Task: estimate the r²SCAN result for TiTaP2 (titanium tantalum phosphide) (P-3m1, no. 164).
Answer: elastic constant (C11) 237 GPa, elastic constant (C12) 74.8 GPa, elastic constant (C13) 164 GPa, elastic constant (C33) 290 GPa, elastic constant (C44) 179 GPa and elastic constant (C14) 5.3 GPa

Task: estimate the r²SCAN result for Y8IrAg2 intermetallic (C2/m, no. 12).
Answer: elastic constant (C11) 90.5 GPa, elastic constant (C12) 37.2 GPa, elastic constant (C13) 47.1 GPa, elastic constant (C22) 95.8 GPa, elastic constant (C23) 39.1 GPa and elastic constant (C33) 91.7 GPa

Task: estimate the r2SCAN+rVV10 result for PdSiSe3 (C2/m, no. 12).
Answer: elastic constant (C44) 20.5 GPa, elastic constant (C55) 4.4 GPa, elastic constant (C66) 7.0 GPa, elastic constant (C15) -0.3 GPa, elastic constant (C25) -0.4 GPa and elastic constant (C35) -0.1 GPa

Task: estimate the r²SCAN result for Dy4B6O15 (C2/c, no. 15).
Answer: elastic constant (C11) 317 GPa, elastic constant (C12) 103 GPa, elastic constant (C13) 124 GPa, elastic constant (C22) 321 GPa, elastic constant (C23) 113 GPa and elastic constant (C33) 245 GPa

Task: estimate the r²SCAN result for CaAuZn2Al intermetallic (Imm2, no. 44).
Answer: elastic constant (C44) 34.4 GPa, elastic constant (C55) 31.3 GPa and elastic constant (C66) 28.0 GPa

Q: What does r²SCAN give for Mg4Ga3 intermetallic (P-3, no. 147)?
A: The elastic constant (C15) is 3.3 GPa.

Task: estimate the r²SCAN result for LiNbO3-type MgTiO3 (R3c).
Answer: elastic constant (C11) 333 GPa, elastic constant (C12) 129 GPa, elastic constant (C13) 97.4 GPa, elastic constant (C33) 281 GPa, elastic constant (C44) 77.7 GPa and elastic constant (C14) 21.7 GPa

Task: estimate the r²SCAN result for Ca3Si2 (calcium silicide) (P4/mbm, no. 127).
Answer: elastic constant (C11) 94.8 GPa, elastic constant (C12) 24.0 GPa, elastic constant (C13) 26.1 GPa, elastic constant (C33) 67.6 GPa, elastic constant (C44) 31.5 GPa and elastic constant (C66) 46.9 GPa

Task: estimate the r²SCAN result for Ti3Cu3C (titanium copper carbide) (Fd-3m, no. 227).
Answer: elastic constant (C11) 296 GPa, elastic constant (C12) 111 GPa and elastic constant (C44) 77.8 GPa

Q: What does r2SCAN+rVV10 give for La4SbS3 (Pmmm, no. 47)?
A: The elastic constant (C44) is 24.4 GPa, the elastic constant (C55) is 82.8 GPa and the elastic constant (C66) is 23.7 GPa.

Task: estimate the r²SCAN result for La3Pd2Sn4 (C2/m).
Answer: elastic constant (C46) 3.1 GPa

Q: What does r²SCAN give for La3Ni2Sn3 intermetallic (Cmcm, no. 63)?
A: The elastic constant (C11) is 122 GPa, the elastic constant (C12) is 60.1 GPa, the elastic constant (C13) is 48.8 GPa, the elastic constant (C22) is 96.8 GPa, the elastic constant (C23) is 37.6 GPa and the elastic constant (C33) is 124 GPa.

Task: estimate the r²SCAN result for CuCdAlS3 (copper cadmium aluminum sulfide) (Cm, no. 8).
Answer: elastic constant (C11) 125 GPa, elastic constant (C12) 45.7 GPa, elastic constant (C13) 58.4 GPa, elastic constant (C22) 122 GPa, elastic constant (C23) 57.9 GPa and elastic constant (C33) 114 GPa

Q: What does r²SCAN give for MgTa2S4 (magnesium tantalum sulfide) (Imm2, no. 44)?
A: The elastic constant (C44) is 15.6 GPa, the elastic constant (C55) is 79.7 GPa and the elastic constant (C66) is 1.1 GPa.

Q: What does r2SCAN+rVV10 give for RbGaS2 (rubidium gallium sulfide) (C2/c, no. 15)?
A: The elastic constant (C44) is 14.7 GPa, the elastic constant (C55) is 14.6 GPa, the elastic constant (C66) is 32.2 GPa, the elastic constant (C15) is 0.0 GPa, the elastic constant (C25) is 0.0 GPa and the elastic constant (C35) is 0.0 GPa.

Task: estimate the r²SCAN result for TaNbCrRu (F-43m).
Answer: elastic constant (C11) 470 GPa, elastic constant (C12) 139 GPa and elastic constant (C44) 78.3 GPa